First-principles data

- C19H16O2 in P-1: r2SCAN+rVV10 K/μ 2.52, longitudinal wave speed cL 3.75 km/s, transverse elastic wave velocity vt 1.91 km/s, average elastic wave velocity vm 2.14 km/s, Debye temperature θD 304 K, minimum lattice contribution to the thermal conductivity 0.96 W m⁻¹ K⁻¹
- SrAs in P-6m2, (11-20)-oriented surface, thickness t = 9.6 Å: optB88-vdW (remark: doubtful: it includes the strain energy of another functional's geometry) surface energy per unit area 0.93 J/m^2
- Rb2Ba2NpO6 in C2/m: r2SCAN+U site-projected magnetic moment of Np 1.07 μ_B
- YNiSb in P63/mmc: r2SCAN 450 nm reflectance 33 %, 550 nm reflectance 43 %, 633 nm reflectance 48 %, 650 nm reflectance 49 %
- In2CrTe4 in P-3m1: r2SCAN + SOC Cr orbital magnetic moment (spin quantization axis along c) 0.032 μ_B, Cr orbital magnetic moment (spin quantization axis along a) -0.005 μ_B
- Ni12Pt2Si7 in P-6: r2SCAN Ni 3d PDOS at EF (states/eV/Ni atom) 0.38, Pt 5d PDOS at EF (states/eV/Pt atom) 0.40, Si 3p PDOS at EF (states/eV/Si atom) 0.23
- CsPdBr3 in P63/mmc: MACE-MPA-0 (machine-learned potential) average volume per atom 33.4 A^3/atom
- La4O4S3 in Amm2: r2SCAN+rVV10 rigidity modulus 38 GPa, elastic modulus (E) 101 GPa
- Mg6Rh2Au in P-3m1: r2SCAN 450 nm reflectance 56 %, 550 nm reflectance 54 %, 633 nm reflectance 53 %, 650 nm reflectance 54 %
- Fr2Rb2Se in R-3m: HSE06, intrinsic part, bands filled at 300 K intrinsic spin Hall conductivity calculated with HSE06 26 ħ/e S/cm, unconventional spin Hall conductivity (HSE06, spin polarisation along the spin flow) 7 ħ/e S/cm
- C22H22Ag2N8O6S2 in P-1: r2SCAN+rVV10 shifted to the HSE06 gap n (λ = 589 nm, E at 54° to b) 1.70, refractive index at 26° from [001] at a wavelength of 589 nm 1.85, principal refractive index at 589 nm (24° from a) 1.97
- ordered Hg0.5Cd0.5S2C2N2 in I-4: r2SCAN effective mass of electrons in the (001) plane 1.9 m_0, me*[001] 2.8 m_0
- Ag2B2SeTe3 in C2, -1.5% biaxial strain in the (001) plane: r2SCAN softest optical mode frequency at q = 0 (negative if unstable) 32.45 cm⁻¹
- CrMn2Pt9 in P4/mmm: r2SCAN + SOC Cr orbital magnetic moment (spin quantization axis along a) 0.128 μ_B, Mn orbital magnetic moment (spin quantization axis along a) 0.020 μ_B
- Ag7CoF12 in P-1: r2SCAN+U spin splitting between the valence band edges 0.06 eV, E_CBM(opposite spin) − E_CBM 0.51 eV
- Ta4BTe8 in Pbam: r2SCAN+rVV10 (remark: metallic, and in good metals electrons carry most of the heat) K/μ 1.01, longitudinal wave speed cL 2.82 km/s, transverse elastic wave velocity vt 1.84 km/s, average elastic wave velocity vm 2.02 km/s, Debye temperature θD 202 K, minimum lattice contribution to the thermal conductivity 0.41 W m⁻¹ K⁻¹
- Rb3Pr2PmS6 in C2/m: r2SCAN+rVV10 shifted to the HSE06 gap long-wavelength refractive index 2.16, optical dielectric constant 4.66, n(589 nm) 2.27, optical birefringence (λ → ∞) 0.106, optical birefringence at 589 nm 0.135, Abbe coefficient 14
- Ag2TaAsO6 in P-1, keeping the Ag2VAsO6 lattice: PBEsol computed direct band gap 1.512 eV
- LaPtCuIn5 in Imm2: r2SCAN (remark: metallic, and in good metals electrons carry most of the heat) K/μ 2.35, longitudinal wave speed cL 3.73 km/s, transverse elastic wave velocity vt 1.94 km/s, average elastic wave velocity vm 2.18 km/s, Debye temperature θD 229 K, minimum lattice contribution to the thermal conductivity 0.53 W m⁻¹ K⁻¹
- LuTi2Ga4 in I4/mmm: r2SCAN resistivity–mean free path product along the worst axis 21.9 ×10⁻¹⁶ Ω m²
- YTaO4 in P21/c: r2SCAN shifted to the HSE06 gap long-wavelength refractive index 2.07, optical dielectric constant 4.28, n(589 nm) 2.11, optical birefringence (λ → ∞) 0.055, optical birefringence at 589 nm 0.060, Abbe coefficient 36
- Rb2SnAs2 in Ibam: r2SCAN+rVV10 shifted to the HSE06 gap long-wavelength refractive index 2.54, optical dielectric constant 6.47, n(589 nm) 3.10, optical birefringence (λ → ∞) 0.341, optical birefringence at 589 nm 0.325, direct optical absorption onset E_onset at 1 μm⁻¹ 1.96 eV
- Sn2S3Se, Sb substituting for Se in a sheet, 1 in 6: HSE06 (remark: doubtful: it includes the strain energy of another functional's geometry) energy of substitution 2.22 eV
- FeNi4Cu in Pmmm: r2SCAN volume-normalized absorption cross section of a small nanosphere in water (400–700 nm) 14 μm²/μm³, volume-normalized absorption cross section of a small nanosphere in water (700–1350 nm) 4.1 μm²/μm³
- NbMoSe5 in P21/m: r2SCAN+rVV10 average volume per atom 21.9 A^3/atom
- ordered Cd0.2Zn0.8Te in P3m1: r2SCAN and r2SCAN+rVV10 total (electronic + ionic) dielectric constant 10.1
- In6PAs5 in P-4m2: PBEsol GH 26.89 GPa, aggregate Young's modulus Y (VRH) 69.77 GPa, elastic stiffness c11 98.84 GPa, elastic stiffness c12 27.80 GPa, elastic stiffness c13 45.58 GPa, elastic stiffness c33 80.34 GPa
- ZrTaC2 in I41/amd: r2SCAN formation enthalpy -0.86 eV/atom
- LaCuTe in P-6m2: rev-vdW-DF2 (remark: without LO-TO splitting) ω_max(Γ) 169 cm⁻¹
- Sr2SmSbO6 in P21/c: r2SCAN formation enthalpy -2.89 eV/atom
- Ca2In2S5 in P-3m1: r2SCAN+D3(BJ)-ATM average electron effective mass 0.23 m_0
- Ag2In2SiS6 in Cc: r2SCAN + SOC ratio of electrical conductivity to relaxation time at 900 K without doping 0.00090 ×10¹⁸ per Ω m s